Calculated properties

crystal, symmetry, theory, result
Ag3 Bi1 Cd2 O6, C2/m, r2SCAN meta-GGA, mean on site force constant (Ag) 124 N/m; mean on site force constant (Bi) 419 N/m; mean on site force constant (Cd) 142 N/m; mean on site force constant (O) 168 N/m
SrAu2Si2, I4/mmm, r2SCAN meta-GGA, mean on site force constant (Sr) 84 N/m; mean on site force constant (Au) 62 N/m; mean on site force constant (Si) 114 N/m
InAl3Sb4, P-43m, r2SCAN+rVV10, mean on site force constant (In) 125 N/m; mean on site force constant (Al) 128 N/m; mean on site force constant (Sb) 143 N/m
F2 H1 N1 O3 Xe1, Pnma, r2SCAN+rVV10, mean on site force constant (Xe) 210 N/m; mean on site force constant (N) 962 N/m; mean on site force constant (H) 247 N/m; mean on site force constant (O) 455 N/m; mean on site force constant (F) 104 N/m
Ba1 Cd1 S2, Pnma, r2SCAN+rVV10, mean on site force constant (Ba) 75 N/m; mean on site force constant (Cd) 83 N/m; mean on site force constant (S) 88 N/m
Sc3 Se2 Si1, C2/c, r2SCAN meta-GGA, mean on site force constant (Sc) 105 N/m; mean on site force constant (Si) 159 N/m; mean on site force constant (Se) 117 N/m
Ca1 I2, P-3m1, r2SCAN+rVV10, mean on site force constant (Ca) 70 N/m; mean on site force constant (I) 48 N/m
Al2 Ca1 O6 Si1, Cc, r2SCAN meta-GGA, mean on site force constant (Ca) 145 N/m; mean on site force constant (Al) 388 N/m; mean on site force constant (Si) 728 N/m; mean on site force constant (O) 312 N/m
Ba2 S2 Se2 Sn1, P21/m, r2SCAN+rVV10, mean on site force constant (Ba) 59 N/m; mean on site force constant (Sn) 242 N/m; mean on site force constant (Se) 82 N/m; mean on site force constant (S) 109 N/m
Be5 Hf1, P6/mmm, r2SCAN meta-GGA, mean on site force constant (Hf) 212 N/m; mean on site force constant (Be) 150 N/m
Ba2 F10 Ni3, C2/m, r2SCAN+U, mean on site force constant (Ba) 95 N/m; mean on site force constant (Ni) 244 N/m; mean on site force constant (F) 103 N/m
inverse trirutile Cr2WO6, -, r2SCAN+U, mean on site force constant (Cr) 345 N/m; mean on site force constant (W) 563 N/m; mean on site force constant (O) 255 N/m
Ga1 Ir1 O6 Y1, P-31c, r2SCAN meta-GGA, mean on site force constant (Y) 157 N/m; mean on site force constant (Ga) 253 N/m; mean on site force constant (Ir) 770 N/m; mean on site force constant (O) 220 N/m
Cu2 Mo1 Se4, P-42m, r2SCAN+rVV10, mean on site force constant (Cu) 103 N/m; mean on site force constant (Mo) 406 N/m; mean on site force constant (Se) 150 N/m
MAB phase Mn2AlB2, Cmmm, r2SCAN meta-GGA, mean on site force constant (Mn) 214 N/m; mean on site force constant (Al) 154 N/m; mean on site force constant (B) 239 N/m
Ba2 Cu3 S6 V1, C2/c, r2SCAN meta-GGA, mean on site force constant (Ba) 38 N/m; mean on site force constant (Cu) 79 N/m; mean on site force constant (V) 376 N/m; mean on site force constant (S) 127 N/m